First-principles data

tetragonal BaC2 (space group I4/mmm, no. 139); PBEsol; conventional cell volume (6 atoms) 134.1 Å³
tetragonal Sn4Hg4EuSr (space group P4mm, no. 99); r²SCAN; conventional cell volume (Z = 1) 284.0 Å³
KAlTe2 (space group Cccm); SCAN+rVV10; conventional cell volume 557.9 Å³; number of formula units Z 4
rhombohedral MoMn3O6 (space group R3, no. 146); HSE06; conventional cell volume (hexagonal axes, Z = 3) 342.9 Å³
monoclinic AlIn3As2SbP (space group Cm, no. 8); PBEsol+D3(BJ); conventional cell volume 427.4 Å³; number of atoms in the cell 16
tetragonal Pt2TiSc (space group I4/mmm, no. 139); r²SCAN; conventional cell volume 266.7 Å³; number of atoms in the cell 16; volume per atom 16.67 Å³
LaRuRhAs2 (space group I-4m2); r²SCAN; conventional cell volume (Z = 2) 193.1 Å³
tetragonal W2Zn3CdPb2O12 (space group I4_1/acd, no. 142); r2SCAN+U; conventional cell volume 2102 Å³; number of formula units Z 8; volume per atom 13.14 Å³
triclinic ZrHf5C3O2 (space group P1, no. 1); PBEsol; conventional cell volume 143.2 Å³; number of atoms in the cell 11
Sr2Y2Ge2O (space group I4/mmm); r²SCAN; conventional cell volume (14 atoms) 356.6 Å³; volume per atom 25.47 Å³
orthorhombic LaAsS (space group Pnma, no. 62); PET-OMat-S (machine-learned potential); conventional cell volume 288.1 Å³; number of formula units Z 4
monoclinic GeSiN2O (space group P2_1, no. 4); r2SCAN+D3(BJ)-ATM; conventional cell volume (10 atoms) 127.0 Å³
rhombohedral ZnPdSr2 (space group R3m, no. 160); r2SCAN+rVV10+SOC; conventional cell volume (hexagonal axes) 392.9 Å³; number of formula units Z 3; volume per atom 32.74 Å³
tetragonal Ni3Pd2PtMn4 (space group P4mm, no. 99); r²SCAN; conventional cell volume 135.0 Å³; number of atoms in the cell 10
tetragonal Co3Ru3MoTi (space group P4mm, no. 99); PET-MAD-S 1.6 (machine-learned potential); conventional cell volume (Z = 1) 101.4 Å³
Pb2O(SO4) (space group C2/m); r²SCAN; conventional cell volume (32 atoms) 503.4 Å³
orthorhombic PbCa3S4 (space group Pmmm, no. 47); r2SCAN+rVV10; conventional cell volume (8 atoms) 190.5 Å³
cubic AuPt3 (space group Pm-3m, no. 221); PET-MAD-S 1.6 (machine-learned potential); conventional cell volume (Z = 1) 63.37 Å³
orthorhombic Sn2Al2Y (space group Cmcm, no. 63); r²SCAN; conventional cell volume 443.4 Å³; number of atoms in the cell 20
MnFe2 (space group Fmmm); PET-OMat-S (machine-learned potential); conventional cell volume 134.8 Å³; number of formula units Z 4
MgSeO4 (space group Cmcm); HSEsol; conventional cell volume 285.6 Å³; number of atoms in the cell 24
KCuF4 (space group Cmcm); r²SCAN; conventional cell volume 345.4 Å³; number of atoms in the cell 24
tetragonal Ni2Ta2Y (space group I4/mmm, no. 139); N12; conventional cell volume 175.4 Å³; number of atoms in the cell 10; volume per atom 17.54 Å³
rhombohedral LuCsS2 (space group R-3m, no. 166); r²SCAN; conventional cell volume (hexagonal axes) 335.0 Å³; number of formula units Z 3
orthorhombic NiHf5TmTe2 (space group Amm2, no. 38); r²SCAN; conventional cell volume (Z = 2) 378.2 Å³; volume per atom 21.01 Å³
trigonal AlZr3C2N2 (space group P3m1, no. 156); AM05; conventional cell volume 109.3 Å³; number of atoms in the cell 8
tetragonal AlFe2Si (space group P4/mmm, no. 123); WC; conventional cell volume 43.73 Å³; number of formula units Z 1
CuZnGa2 (space group Cmcm); HSE12+SOC; conventional cell volume 252.2 Å³; number of atoms in the cell 16
CuAu-ordered Ga2AsSb (space group P-4m2, no. 115); PET-OMat-S (machine-learned potential); conventional cell volume 107.5 Å³; number of atoms in the cell 4
triclinic PbGe2Br3Cl3 (space group P1, no. 1); optB86b-vdW; conventional cell volume 263.7 Å³; number of formula units Z 1
orthorhombic SrAgI (space group Pnma, no. 62); r²SCAN; conventional cell volume 396.6 Å³; number of formula units Z 4
BaPt5 (space group P6/mmm); rSCAN; conventional cell volume (Z = 1) 116.6 Å³